Simulation summary

When monoclinic aluminium bromide (C2/m) is calculated with r2SCAN, the cell volume V (Z = 4) is 456.8 Å³. We ran rVV10 on hexagonal PbYPI2 (P-6m2) and found that its cell volume V (5 atoms) is 211.4 Å³ and its volume per atom is 42.29 Å³. When orthorhombic BiAuCl4 (Cmmm) is calculated with revPBE+D3(BJ), the cell volume V (Z = 2) is 340.2 Å³ and the volume per atom is 28.35 Å³. We ran PBEsol on monoclinic SrSb3 (C2/m) and found that its cell volume V (Z = 4) is 515.6 Å³. We ran HSE06 on cubic tricopper silicide (Pm-3m) and found that its cell volume V is 47.99 Å³ and its number of formula units Z is 1. When ordered Hf0.5Zr0.5O2 (I-4m2) is calculated with PBEsol, the cell volume V (12 atoms) is 167.9 Å³. We ran PBE on trigonal AlTlPAs (P3m1) and found that its cell volume V is 102.8 Å³ and its number of formula units Z is 1. When tetragonal Sc4Sb2PTe (P4/mmm) is calculated with PET-OMAD-S (machine-learned potential), the cell volume V (Z = 1) is 183.0 Å³ and the volume per atom is 22.88 Å³. When Nb2CGe MAX phase is calculated with r2SCAN+SOC, the cell volume V is 114.9 Å³ and the number of formula units Z is 2. When monoclinic IrSiS (P2_1/c) is calculated with r2SCAN, the cell volume V is 191.3 Å³ and the number of atoms in the cell is 12. We ran Stillinger-Weber (force field) on orthorhombic Zn3Cd2S4Se (Imm2) and found that its cell volume V (20 atoms) is 445.3 Å³. When InWO3 (Pm-3m) is calculated with LDA, the cell volume V is 61.12 Å³ and the number of atoms in the cell is 5. When trigonal Sn4GeSiO8 (P3m1) is calculated with PBE, the cell volume V (14 atoms) is 234.5 Å³. We ran r2SCAN on orthorhombic NbBa2O3N (Cmcm) and found that its cell volume V is 457.5 Å³ and its number of formula units Z is 4. We ran HSE06 on orthorhombic AlCuPt2 (Cmmm) and found that its cell volume V is 110.6 Å³ and its number of atoms in the cell is 8. We ran r2SCAN on orthorhombic AlZn2SrSi (Imm2) and found that its cell volume V (10 atoms) is 195.5 Å³.